Simulation summary

crystal & space group & system & method & remark & formation energy [eV per atom] & expt. \\
\hline
V$_{2}$WRh$_{9}$ & R-3m & - & r2SCAN & - & -0.38 & - \\
LiBe$_{3}$BO$_{5}$ & P1 & - & PBEsol & - & -2.65 & - \\
silica (SiO$_{2}$) & I2$_{1}$2$_{1}$2$_{1}$ & - & r2SCAN0 & - & -3.07 & SiO2 (alpha, P3121): formation enthalpy = -910.94 kJ/mol (298 K) \\
Ag$_{3}$Pt$_{2}$(CN)$_{7}$ & P1 & nonmagnetic calculation & r2SCAN & - & 0.33 & - \\
Li3LuF6 & R-3 & - & r2SCAN & - & -3.57 & - \\
AgCu$_{2}$Al & P-3m1 & - & PET-MAD-S 1.6 (machine-learned potential) & - & 0.00 & - \\
ThBeGe & P6$_{3}$/mmc & - & r2SCAN & - & -0.71 & - \\
Cs2AgSbCl6 double perovskite & Fm-3m & - & PBEsol+D3 & doubtful: it includes the strain energy of another functional's geometry & -1.46 & - \\
Cd$_{3}$SSe$_{2}$ & Immm & - & LDA & doubtful: it includes the strain energy of another functional's geometry & -0.48 & - \\
elpasolite Cs₂NaSbCl₆ & - & - & HSE06 & - & -1.65 & - \\
K$_{2}$Sr$_{2}$NF$_{3}$ & R-3m & - & r2SCAN+rVV10 & - & -2.55 & - \\
CuMnF4 & P21/c & - & r2SCAN & - & -2.36 & - \\